Calculated properties

YNbPd2Se5 (Pmm2)
functional: r2SCAN+rVV10
unit cell volume (Z = 8): 1605 Å³

InSbSiSe5 (P-1, #2)
functional: r2SCAN+rVV10
unit cell volume (Z = 8): 1749 Å³

Zr4NiPd (P4/mmm)
functional: EAM (force field)
volume of the conventional unit cell: 117.0 Å³
number of atoms in the cell: 6

NbCoCu4 (F-43m, #216)
functional: SevenNet-l3i5 (machine-learned potential)
conventional cell volume (24 atoms): 303.6 Å³

Cs2Mo3O10 (C2/c, #15)
functional: hybrid DFT (HSE06)
unit cell volume (60 atoms): 1206 Å³

NaBi2USe6 (R3)
functional: r2SCAN+rVV10
cell volume V (hexagonal axes): 882.3 Å³
number of atoms in the cell: 30

LaY3LuP5 (Cm, #8)
functional: MACE-MPA-0 (machine-learned potential)
volume of the conventional unit cell: 468.2 Å³
number of atoms in the cell: 20

EuC2 (C2/c, #15)
functional: DFT (r2SCAN)
cell volume (12 atoms): 203.5 Å³

MgNiCrO4 (P4_122, #91)
functional: r2SCAN+U
cell volume (28 atoms): 287.8 Å³

AlB2-type MgB2 (P6/mmm)
functional: rVV10
conventional cell volume (3 atoms): 28.80 Å³

HfV6Mn2 (C2/m, #12)
functional: PET-OMat-S (machine-learned potential)
cell volume V: 245.3 Å³
number of atoms in the cell: 18

MgPtSe2 (Immm, #71)
functional: r2SCAN+rVV10
volume of the conventional unit cell (Z = 2): 180.5 Å³
volume per atom: 22.56 Å³

Ca2(BH4)3H (Pm, #6)
functional: DFT (PBE)
unit cell volume (Z = 1): 174.2 Å³

TiTaFe3Al (P63mc)
functional: DFT (r2SCAN)
cell volume: 162.0 Å³
number of formula units Z: 2

ScTiPt2 (P4/mmm, #123)
functional: r2SCAN+rVV10
unit cell volume: 66.54 Å³
number of atoms in the cell: 4
volume per atom: 16.64 Å³

SO3 (R-3c, #167)
functional: r2SCAN+rVV10
conventional cell volume (hexagonal axes): 183.1 Å³
number of atoms in the cell: 24